DFT results

| Compound | Symmetry | Functional | N(E) within ~0.4 eV of EF [states/eV per atom] |
|---|---|---|---|
| Pd2LaAs2 | Fmmm | WC | 0.346 |